perfluoropentacene (C22F14)
functional: r2SCAN+rVV10
nearest neighbours (C–F): 1.32 Å
nearest neighbours (C–C): 1.36 Å

AuPt2Sr2 [No. 15]
functional: r2SCAN
nearest neighbours (Pt–Pt): 2.67 Å
nearest neighbours (Pt–Au): 2.75 Å
nearest neighbours (Sr–Pt): 3.07 Å